Calculated properties

We ran HSE06, of the electrons alone, at long wavelengths on Na2TiO3 (C2/m) and found that its optical anisotropy Δn is 0.270 and its index of refraction is 1.909.
We ran r2SCAN, of the electrons alone on Mg(ClO₂)₂ (No. 2) and found that its optical anisotropy Δn is 0.309 and its index of refraction is 1.711.
When K₂HfO₃ (No. 193) is calculated with r2SCAN, of the electrons alone, at long wavelengths, the optical anisotropy Δn is 0.261 and the index of refraction is 1.796.
We ran r2SCAN, of the electrons alone, at long wavelengths on BeGa2Te4 (I-4) and found that its optical anisotropy Δn is 0.014 and its index of refraction is 2.995.